| Formula | Symmetry | Method | Result |
|---|---|---|---|
| thallium yttrium sulfide TlYS$_2$ | #166 | r2SCAN+rVV10 | unit cell volume (hexagonal axes) 309.1 Å³; number of formula units Z 3 |
| dinickel silicide | #59 | AM05 | cell volume 64.01 Å³; number of formula units Z 2 |
| hafnium tin oxide Hf$_2$SnO$_5$ | #29 | r2SCAN+rVV10 | cell volume V (Z = 8) 823.0 Å³ |
| CuV2O6 | Amm2 | r²SCAN | volume of the unit cell 258.6 Å³; number of formula units Z 2 |
| magnesium indate | #64 | SevenNet-0+D3(BJ) (machine-learned potential) | unit-cell volume 352.6 Å³; number of atoms in the cell 28; volume per atom 12.59 Å³ |
| KLiNb2S6 | R3 | LDA | unit cell volume (hexagonal axes) 708.1 Å³; number of formula units Z 3 |
| sodium aluminum selenide NaAlSe$_2$ | #140 | r²SCAN | cell volume V 369.8 Å³; number of atoms in the cell 16 |
| NdAuPb intermetallic | #164 | PBEsol | conventional cell volume 160.7 Å³; number of formula units Z 2 |
| Bi$_2$GeS$_2$Te$_2$ | #119 | PET-OMAD-S (machine-learned potential) | unit cell volume (Z = 2) 405.9 Å³ |
| Fe$_7$Pd intermetallic | #229 | PET-OMat-S (machine-learned potential) | volume of the unit cell (16 atoms) 196.6 Å³ |
| CaMgBiCl | R-3m | PBEsol+D3 | unit-cell volume (hexagonal axes, 24 atoms) 655.6 Å³ |
| PtH | Fm-3m | MACE-MPA-0 (machine-learned potential) | volume of the unit cell (Z = 4) 74.47 Å³ |
| calcium selenogallate | #82 | r2SCAN+D3 | cell volume 361.6 Å³; number of atoms in the cell 14; volume per atom 25.83 Å³ |
| MgCd$_2$Sc$_6$In$_3$ intermetallic | #12 | mBEEF | cell volume V (Z = 2) 534.0 Å³ |
| AlAs$_3$In$_5$P$_2$Sb | #1 | PBE | unit cell volume (Z = 1) 340.9 Å³ |
| Bi$_4$BrI$_3$Pb$_8$ | #166 | r²SCAN | unit cell volume (hexagonal axes) 1779 Å³; number of formula units Z 3 |